Computed values

We ran r2SCAN meta-GGA on La$_{3}$N$_{2}$S [P$\bar{3}$m1] and found that its total magnetic moment is 0.00 μB/formula unit.
When Mg$_{3}$WO$_{6}$ [P2$_{1}$/c] is calculated with HSE06 hybrid DFT, the total magnetic moment is 0.00 μB/formula unit.